orthorhombic CrRuP (Pnma), start: r²SCAN by spin-polarised G0W0 from r²SCAN => margin from the conduction edge up to the lowest empty d level by G0W0 from r2SCAN 0.00 eV